Calculated properties

Crystal	Symmetry	Method	Result
gadolinium zinc germanide (Gd2Zn6Ge3)	P-62m	r²SCAN	volume of the conventional unit cell (Z = 1) 197.8 Å³
Pt-Ni-Cu compound PtNiCu2	P4/mmm	vdW-DF3-opt1	volume of the conventional unit cell 48.61 Å³; number of atoms in the cell 4
NaCl-type lithium bromide	-	GGA-PBE	volume of the conventional unit cell 167.4 Å³; number of formula units Z 4
magnesium tin oxide (Mg3SnO)	Pm-3m	r²SCAN	volume of the conventional unit cell (5 atoms) 81.90 Å³
Ir-Sn compound IrSn2	Fm-3m	optB88-vdW	volume of the conventional unit cell (12 atoms) 267.6 Å³
RbVOCl4	C2	r²SCAN	volume of the conventional unit cell 358.1 Å³; number of atoms in the cell 14
BaAg2GeS4	I222	r²SCAN	volume of the conventional unit cell 383.0 Å³; number of formula units Z 2; volume per atom 23.94 Å³
CdZnAsI	Pna21	r²SCAN+rVV10	volume of the conventional unit cell (16 atoms) 474.9 Å³; volume per atom 29.68 Å³
lithium scandium sulfide (LiScS2)	P-3m1	DFT-LDA	volume of the conventional unit cell (Z = 1) 67.33 Å³
ilmenite zinc tin trioxide	-	rigid-ion Morse (force field)	volume of the conventional unit cell (hexagonal axes) 336.6 Å³; number of atoms in the cell 30; volume per atom 11.22 Å³
TbBS3	Pna21	GGA-PBE	volume of the conventional unit cell (Z = 4) 390.2 Å³
Hf-Pt-In compound Hf2Pt9In	P4/mmm	r²SCAN	volume of the conventional unit cell (Z = 1) 193.2 Å³
α-NaFeO2	R-3m	r²SCAN	volume of the conventional unit cell (hexagonal axes) 126.4 Å³; number of atoms in the cell 12
ordered Ga0.5Al0.5N	I-42d	r²SCAN	volume of the conventional unit cell (16 atoms) 174.5 Å³; volume per atom 10.91 Å³
Mo-Ru-Cu compound Mo2RuCu	Cmmm	HSE	volume of the conventional unit cell (Z = 2) 111.4 Å³; volume per atom 13.92 Å³
Ta-W-Al compound Ta2WAl3	R-3m	optB86b-vdW	volume of the conventional unit cell (hexagonal axes, 18 atoms) 288.6 Å³